According to HSE06+SOC, electrons in Ba2HfSnO6 (Fm-3m) has a peak τ-scaled power factor σS²/τ at 300 K under the constraint abs(S) ≥ 100 μV K⁻¹ of 2.5 ×10¹⁰ W/(m K² s) and a peak τ-scaled power factor σS²/τ at 600 K under the constraint abs(S) ≥ 100 μV K⁻¹ of 24 ×10¹⁰ W/(m K² s).

According to r2SCAN+rVV10, P42/mnm IrO2(100) on Pn-3m SiC2N4(110) has a minimum distance across the interface d<sub>min</sub> of 1.62 Å and an interface dipole potential step ΔV of 0.984 eV.